{"compound": "Sr2Ca(BO3)2", "space_group": "No. 166", "system": "N_O defect", "method": "r²SCAN with HSE06 band edges", "remark": "The perfect crystal gains by a distortion that a defect or a carrier set off in another calculation, so it is probably unstable at 0 K, and these numbers are for the undistorted form", "unpaired electrons (charge +1)": 0.00, "unpaired electrons (charge 0)": 1, "unpaired electrons (charge -1)": 0.00}
{"compound": "Ti2Sn3O10", "space_group": "No. 35", "method": "the study of doping limits (r²SCAN+rVV10, against HSE06's band edges)", "n-type doping limit below the conduction-band bottom [eV]": -0.22, "p-type doping limit above the valence-band top [eV]": 1.33}
{"compound": "Sc2Ni2Ga3", "space_group": "No. 12", "method": "r²SCAN", "nearest neighbours (Ni–Ga) [Å]": 2.42, "nearest neighbours (Sc–Ni) [Å]": 2.70}
{"compound": "YbAl2C2", "space_group": "No. 164", "method": "HSE06", "computed least direct gap [eV]": 0.69}
{"compound": "LaInH6", "space_group": "No. 166", "system": "on the lattice of LaRhH6", "method": "PBEsol", "density of states within about 0.2 eV of the Fermi level [states/eV per atom]": 0.120}
{"compound": "Sc2CrC3", "space_group": "No. 55", "method": "r²SCAN", "absorption of a small sphere in water (400 to 700 nm) [μm²/μm³]": 17, "absorption of a small sphere in water (700 to 1350 nm) [μm²/μm³]": 7.4}
{"compound": "Hf6CoSb2", "space_group": "P-62m", "method": "r²SCAN", "shear modulus [GPa]": 79, "Young's modulus [GPa]": 197}
{"compound": "F-43m SiGe(110) on I-42d CuInS2(110)", "method": "r²SCAN+rVV10 with dielectric-dependent hybrid r²SCAN band edges", "remark": "not checked against measurements", "valence offset (film less substrate) [eV]": 0.81, "conduction offset (film less substrate) [eV]": 0.67}